hybrid DFT (HSE06) predicts that CdZnMgSSe2 in Cc, #9 has a unit cell volume (Z = 4) of 596.2 Å³.
MEAM (force field) predicts that FePd (iron palladium) in R-3m, #166 has a unit cell volume (hexagonal axes) of 82.12 Å³ and a number of formula units Z of 3.
PET-OMat-S (machine-learned potential) predicts that SrBaTe2 in P4/mmm, #123 has a unit cell volume of 165.9 Å³, a number of formula units Z of 1 and a volume per atom of 41.47 Å³.
r2SCAN+rVV10 gives VPd2Te3 in P2_1/m, #11 a unit cell volume (Z = 2) of 284.5 Å³.
DFT (r2SCAN) gives FePd3Al4 in Im-3m a unit cell volume (Z = 2) of 220.2 Å³ and a volume per atom of 13.76 Å³.
r2SCAN+rVV10 predicts that C6H4Cu2N2S2 in Ama2, #40 has a unit cell volume (64 atoms) of 774.4 Å³.
DFT (LDA) gives Bi3Ga4Sb in P-43m, #215 a unit cell volume (Z = 1) of 243.5 Å³.
DFT-PBEsol predicts that Hg2BaCs2S4 in C2/m, #12 has a unit cell volume (Z = 2) of 562.7 Å³ and a volume per atom of 31.26 Å³.
LAK gives AlNiHf in P-62m, #189 a unit cell volume (Z = 3) of 142.7 Å³.
DFT (LDA) gives ordered Sc0.75Ga0.25N in Pmmm, #47 a unit cell volume (8 atoms) of 83.85 Å³.
r2SCAN+rVV10 gives IrPdZn2S5 in Cmcm, #63 a unit cell volume (Z = 4) of 701.3 Å³.
SCAN predicts that AlB2N2P in P3m1 has a unit cell volume of 57.08 Å³ and a number of formula units Z of 1.
DFT-PBEsol predicts that Sn3Pb2CaO9 in P4mm, #99 has a unit cell volume of 203.9 Å³ and a number of formula units Z of 1.
SCAN+rVV10 predicts that RhIr2Mg6 in P-3m1, #164 has a unit cell volume (Z = 1) of 142.9 Å³.
DFT-PBEsol gives Cu5CoY6 in Immm, #71 a unit cell volume of 471.9 Å³ and a number of atoms in the cell of 24.
PET-OMat-S+D3(BJ) (machine-learned potential) gives Be2AsI in P3m1, #156 a unit cell volume of 83.39 Å³ and a number of atoms in the cell of 4.
GFN1-xTB (tight binding) gives ordered Ga0.5Al0.5P in R3m, #160 a unit cell volume (hexagonal axes, 12 atoms) of 262.9 Å³ and a volume per atom of 21.91 Å³.
DFT (r2SCAN) predicts that Mo2HfN in Cmmm, #65 has a unit cell volume (8 atoms) of 116.2 Å³.
r2SCAN+rVV10 predicts that TiScSbO6 in P321, #150 has a unit cell volume (27 atoms) of 300.5 Å³.
r2SCAN+rVV10 predicts that Li5Ga11Sb6SiSe9S3 in P1 has a unit cell volume of 877.8 Å³ and a number of atoms in the cell of 35.
DFT (r2SCAN) predicts that Mg2Ge2As3P in C2, #5 has a unit cell volume of 383.0 Å³ and a number of formula units Z of 2.
PET-MAD-S 1.6 (machine-learned potential) predicts that SnAg2Au in P-3m1, #164 has a unit cell volume (4 atoms) of 77.71 Å³ and a volume per atom of 19.43 Å³.
MACE-MPA-0 (machine-learned potential) gives NbRuSr2O6 in P4/mmm, #123 a unit cell volume of 131.8 Å³ and a number of formula units Z of 1.
PET-OMat-S (machine-learned potential) predicts that MgGeSi2N4 in I-4, #82 has a unit cell volume of 186.5 Å³ and a number of formula units Z of 2.